Computed values

Crystal	Symmetry	Method	Position of the reflectivity dip [nm]	Reflectance R(λ_dip) [%]
Cu6AlSi (copper aluminum silicide)	Pmm2	DFT (r2SCAN)	520	32
intermetallic PdAg2Zn6	P-62m	DFT (r2SCAN)	500	61
PtSe (platinum selenide)	R-3m	r2SCAN+rVV10	650	48
Y4AlSe3 (yttrium aluminum selenide)	Pm-3m	DFT (r2SCAN)	560	31
intermetallic MgPd2Zn2Ga2	R-3m	DFT (r2SCAN)	420	58
Y4IrSe2S	Imma	DFT (r2SCAN)	670	17
BaLaCu2Sb2 (barium lanthanum copper antimonide)	P-3m1	r2SCAN+rVV10	420	35
Sc6Pd5Sb (scandium palladium antimonide)	Cmmm	DFT (r2SCAN)	450	28
La8P3Se5	R-3m	r2SCAN+rVV10	690	5
LaZn2Ge2	I4/mmm	DFT (r2SCAN)	400	56
intermetallic YZr2Rh2	I4/mmm	DFT (r2SCAN)	500	42
CrMnCoSi (chromium manganese cobalt silicide)	F-43m	DFT (r2SCAN)	630	49
Mn2NiSi (manganese nickel silicide)	F-43m	DFT (r2SCAN)	630	41
CaTa2Ir2	I4/mmm	DFT (r2SCAN)	510	38
Al2Co2Mn2NiRh	P-4m2	DFT (r2SCAN)	440	45
intermetallic Ba3Ag2Zn	P4/mmm	DFT (r2SCAN)	610	29
Lu2RuRh	Fm-3m	DFT (r2SCAN)	400	32
intermetallic Ti2Zn5Sn	Pbam	DFT (r2SCAN)	400	36
Sc4GaAlO (scandium gallium aluminum oxide)	Cmcm	DFT (r2SCAN)	520	44
Sc3Ni2IrSn3	P-62m	DFT (r2SCAN)	440	44
intermetallic DyNiZn	P-62m	DFT (r2SCAN)	540	53
Hf2BiAs (hafnium bismuth arsenide)	P63/mmc	DFT (r2SCAN)	630	42
LaY5Te6 (lanthanum yttrium telluride)	C2/m	r2SCAN+rVV10	470	9
intermetallic CaRh2	Fd-3m	DFT (r2SCAN)	400	55